Calculated properties

We ran LDA on Nb2Ag in P4/nmm and found that its unit cell volume (6 atoms) is 101.4 Å³ and its volume per atom is 16.91 Å³. When LaPdGeN in P4/nmm is calculated with r2SCAN+D3(BJ)-ATM, the unit cell volume (Z = 2) is 139.2 Å³. We ran r²SCAN on Cd₄Pd₆SnPb in C2/m and found that its volume of the unit cell is 422.2 Å³ and its number of formula units Z is 2. We ran SevenNet-0 (machine-learned potential) on orthorhombic Co₂Si and found that its volume of the unit cell (Z = 4) is 128.0 Å³. When BeCdSeTe in P4̄m2 is calculated with PET-OMat-S (machine-learned potential), the cell volume V (Z = 2) is 207.3 Å³ and the volume per atom is 25.91 Å³. We ran r²SCAN on InGaSb2 in P3m1 and found that its unit cell volume is 128.1 Å³, its number of atoms in the cell is 4 and its volume per atom is 32.03 Å³. When cubic CsCaBr₃ is calculated with PET-MAD-S 1.6 (machine-learned potential), the unit cell volume is 185.8 Å³, the number of atoms in the cell is 5 and the volume per atom is 37.16 Å³. We ran MACE-MPA-0 (machine-learned potential) on Cd2ZnS2Te in Imm2 and found that its unit cell volume is 327.5 Å³ and its number of atoms in the cell is 12. When TiTa₂Co₉ in Cmmm is calculated with PET-OMat-S (machine-learned potential), the cell volume is 283.7 Å³, the number of atoms in the cell is 24 and the volume per atom is 11.82 Å³. When K₂ZnCoH₆ in P3̄m1 is calculated with MACE-MPA-0 (machine-learned potential), the volume of the unit cell (10 atoms) is 131.8 Å³. We ran r²SCAN on Pt in Fm-3m and found that its unit cell volume (4 atoms) is 61.32 Å³. We ran r²SCAN on Sc₃WMo₂C₆ in Cm and found that its conventional cell volume is 265.9 Å³, its number of formula units Z is 2 and its volume per atom is 11.08 Å³. We ran MACE-MPA-0 (machine-learned potential) on InGa5Al2N4P4 in P1 and found that its unit-cell volume is 258.3 Å³, its number of formula units Z is 1 and its volume per atom is 16.14 Å³. We ran r2SCAN+rVV10 on CaLaAuSe3 in Cmcm and found that its unit cell volume (Z = 4) is 615.1 Å³. We ran r²SCAN on LiGaMo₂O₈ in P1̄ and found that its unit-cell volume (24 atoms) is 312.5 Å³. When RuNi₅ in Cmmm is calculated with GGA-PBEsol, the unit-cell volume (Z = 2) is 130.4 Å³ and the volume per atom is 10.87 Å³. We ran r²SCAN on BaZrAs₂ in P6₃/mmc and found that its cell volume is 214.5 Å³ and its number of atoms in the cell is 8. When LiH₄BO₄ in I4̄ is calculated with r2SCAN+rVV10, the unit-cell volume (20 atoms) is 157.4 Å³ and the volume per atom is 7.870 Å³. We ran r²SCAN on Hf₄InBi in Cmmm and found that its cell volume V is 265.8 Å³ and its number of atoms in the cell is 12. We ran HSE on Fe₂IrB₃ in R32 and found that its unit cell volume (hexagonal axes) is 157.8 Å³, its number of atoms in the cell is 18 and its volume per atom is 8.769 Å³. We ran r2SCAN+D3 on ScAu₂ in I4/mmm and found that its unit-cell volume (6 atoms) is 107.8 Å³. We ran r²SCAN on K₄IrO₃Te in P4₂/mmc and found that its unit cell volume (Z = 2) is 581.4 Å³. We ran GGA-PBE on B1 LiCl and found that its unit cell volume is 136.6 Å³, its number of atoms in the cell is 8 and its volume per atom is 17.08 Å³. We ran HISS+SOC on CaCo₂Si₂ in I4/mmm and found that its unit cell volume (Z = 2) is 144.9 Å³. When Rb2Na2Cd2Te3Se in Pm is calculated with vdW-DF-cx, the unit cell volume is 342.3 Å³ and the number of atoms in the cell is 10. When TiSi₂O₆ in C2/c is calculated with PET-OMAD-S (machine-learned potential), the cell volume V (36 atoms) is 421.8 Å³. We ran r²SCAN on Ta₄NbC₅ in P6̄m2 and found that its unit cell volume is 115.2 Å³ and its number of formula units Z is 1. When SrC₂N₂S₂ in C2/c is calculated with GGA-PBEsol, the unit cell volume is 519.9 Å³ and the number of formula units Z is 4. We ran r²SCAN on MgZr₂Ta₃C₆ in C2/m and found that its unit cell volume is 283.2 Å³ and its number of atoms in the cell is 24. We ran r²SCAN on Si₇C in Pm and found that its unit cell volume is 138.4 Å³, its number of formula units Z is 1 and its volume per atom is 17.30 Å³. We ran PBE+D3(BJ) on PbGeI₆ in P312 and found that its cell volume V (Z = 1) is 306.3 Å³ and its volume per atom is 38.28 Å³. We ran GGA-PBEsol on Mg₈Cu₂AlZn in P422 and found that its cell volume (Z = 1) is 225.5 Å³.